{"formula": "In2Ga2AlSb5", "sg": "I-4m2", "xc": "HSE06", "calculated electronic band gap [eV]": 0.72}
{"formula": "Cs3K7Zn4Sn4Te17", "sg": "R3m", "xc": "r²SCAN+rVV10", "calculated electronic band gap [eV]": 0.89}